r²SCAN gives B2 ScPt in Pm-3m a vibrational entropy (50 K) of 20.4 J/(mol K), a vibrational entropy (100 K) of 41.2 J/(mol K), a vibrational entropy (200 K) of 70.0 J/(mol K), a vibrational entropy (298 K) of 88.6 J/(mol K), a vibrational entropy (600 K) of 122.8 J/(mol K) and a vibrational entropy (1000 K) of 148.0 J/(mol K).

r²SCAN predicts that spinel ZnIn₂O₄ in Fd3̄m has a vibrational entropy (50 K) of 9.8 J/(mol K), a vibrational entropy (100 K) of 36.4 J/(mol K), a vibrational entropy (200 K) of 95.9 J/(mol K), a vibrational entropy (298 K) of 146.3 J/(mol K), a vibrational entropy (600 K) of 254.1 J/(mol K) and a vibrational entropy (1000 K) of 340.2 J/(mol K).

r²SCAN predicts that Ba₂MgIrO₆ in Fm3̄m has a vibrational entropy (50 K) of 15 J/(mol K), a vibrational entropy (100 K) of 59 J/(mol K), a vibrational entropy (200 K) of 147 J/(mol K), a vibrational entropy (298 K) of 221 J/(mol K), a vibrational entropy (600 K) of 375 J/(mol K) and a vibrational entropy (1000 K) of 497 J/(mol K).

r²SCAN predicts that Cu₂ZnIn₂S₅ in Cm has a vibrational entropy (50 K) of 44 J/(mol K), a vibrational entropy (100 K) of 117 J/(mol K), a vibrational entropy (200 K) of 239 J/(mol K), a vibrational entropy (298 K) of 326 J/(mol K), a vibrational entropy (600 K) of 492 J/(mol K) and a vibrational entropy (1000 K) of 618 J/(mol K).

r²SCAN predicts that TmRh₃C in Pm3̄m has a vibrational entropy (50 K) of 16.0 J/(mol K), a vibrational entropy (100 K) of 56.0 J/(mol K), a vibrational entropy (200 K) of 118.0 J/(mol K), a vibrational entropy (298 K) of 161.0 J/(mol K), a vibrational entropy (600 K) of 243.0 J/(mol K) and a vibrational entropy (1000 K) of 305.5 J/(mol K).

r²SCAN predicts that BaGeN₂ in Cmce has a vibrational entropy (50 K) of 10.8 J/(mol K), a vibrational entropy (100 K) of 32.0 J/(mol K), a vibrational entropy (200 K) of 68.8 J/(mol K), a vibrational entropy (298 K) of 97.2 J/(mol K), a vibrational entropy (600 K) of 157.6 J/(mol K) and a vibrational entropy (1000 K) of 206.4 J/(mol K).

r2SCAN+rVV10 predicts that Zn₂TeSe in Cm has a vibrational entropy (50 K) of 23.2 J/(mol K), a vibrational entropy (100 K) of 60.4 J/(mol K), a vibrational entropy (200 K) of 116.8 J/(mol K), a vibrational entropy (298 K) of 154.0 J/(mol K), a vibrational entropy (600 K) of 222.0 J/(mol K) and a vibrational entropy (1000 K) of 272.8 J/(mol K).

r²SCAN gives Zn₂MnPd₂O₈ in C2/m a vibrational entropy (50 K) of 13 J/(mol K), a vibrational entropy (100 K) of 51 J/(mol K), a vibrational entropy (200 K) of 142 J/(mol K), a vibrational entropy (298 K) of 226 J/(mol K), a vibrational entropy (600 K) of 417 J/(mol K) and a vibrational entropy (1000 K) of 575 J/(mol K).

r²SCAN gives Cu6MnTaSe8 in F-43m a vibrational entropy (50 K) of 80 J/(mol K), a vibrational entropy (100 K) of 221 J/(mol K), a vibrational entropy (200 K) of 440 J/(mol K), a vibrational entropy (298 K) of 587 J/(mol K), a vibrational entropy (600 K) of 858 J/(mol K) and a vibrational entropy (1000 K) of 1061 J/(mol K).

r2SCAN+rVV10 predicts that AgPSe₃ in C2/m has a vibrational entropy (50 K) of 41.0 J/(mol K), a vibrational entropy (100 K) of 89.0 J/(mol K), a vibrational entropy (200 K) of 156.0 J/(mol K), a vibrational entropy (298 K) of 200.5 J/(mol K), a vibrational entropy (600 K) of 284.0 J/(mol K) and a vibrational entropy (1000 K) of 347.0 J/(mol K).

r²SCAN predicts that Ca2LuNbO6 in P21/c has a vibrational entropy (50 K) of 12 J/(mol K), a vibrational entropy (100 K) of 52 J/(mol K), a vibrational entropy (200 K) of 138 J/(mol K), a vibrational entropy (298 K) of 211 J/(mol K), a vibrational entropy (600 K) of 365 J/(mol K) and a vibrational entropy (1000 K) of 488 J/(mol K).

r2SCAN+U gives Cs₂NaVF₆ in C2/m a vibrational entropy (50 K) of 41 J/(mol K), a vibrational entropy (100 K) of 112 J/(mol K), a vibrational entropy (200 K) of 228 J/(mol K), a vibrational entropy (298 K) of 313 J/(mol K), a vibrational entropy (600 K) of 476 J/(mol K) and a vibrational entropy (1000 K) of 601 J/(mol K).